DFT results

[r2SCAN+rVV10 with HSE06 band edges] zinc diazide (space group P21/c, monoclinic), O replacing N, 4e site (0.16, 0.54, 0.67): transition level above valence band (+1/-1) = 1.68 eV, transition level below conduction band (+1/-1) = 3.22 eV
[r2SCAN meta-GGA] MnGe2O6 (space group P42/mnm, tetragonal): density = 5.88 g/cm³, energy above competing phases = 6 meV/atom, cohesive energy = 4.99 eV/atom
[HSE06 hybrid DFT] CdZnS2 (space group Pna21, orthorhombic): calculated least direct gap = 2.69 eV, calculated band gap with spin-orbit coupling = 2.68 eV
[r2SCAN+rVV10] Sr3InN (space group Pm-3m, cubic): net magnetic moment = 0.0 μB/atom
[r2SCAN+rVV10] La2Mo2Te5 (space group P4/mmm, tetragonal): volume = 30 Å³/atom
[r2SCAN with HSE06 band edges] InAl2P3 (space group Cc, monoclinic), P antisite on the Al site, on the 4a site, fractional coordinates 0.0, 0.42, 1: zero phonon line (hole capture at charge +1) = 1.24 eV, relaxation energy (hole capture at charge +1) = 0.30 eV, mean phonon energy (hole capture at charge +1) = 37 meV, lower bound on the Huang Rhys factor (hole capture at charge +1) = 8.2, classical barrier to nonradiative capture (hole capture at charge +1) = 0.73 eV, emission peak if radiative (hole capture at charge +1) = 0.94 eV
[r2SCAN meta-GGA] Mg5CuAu6 (space group Immm, orthorhombic): states at Fermi level with spin-orbit coupling = 0.27 per eV per atom
[r2SCAN+rVV10 with HSE06 band edges] fcc gold(100)/cubic YNiBi(100) interface (remark: this method failed a lab check: a barrier's change between two metals on one substrate): electron barrier = 0.22 eV, hole barrier = 0.00 eV